crystal; symmetry; method; result
Cs3AlSb2; P21/c; r2SCAN+rVV10; B0 13 GPa
LuZn3GaO6; R3m; DFT-r2SCAN; total magnetic moment per atom 0.00 Bohr magnetons per atom
RbTe6; C2/c; DFT-HSE06; calculated fundamental gap including spin–orbit effects 0.00 eV
monoclinic C11H11NO5Zn; #4; r2SCAN+rVV10; "effective hole mass parallel to b 4.2 m_0; m* of holes at 18° from the a-axis 24 m_0"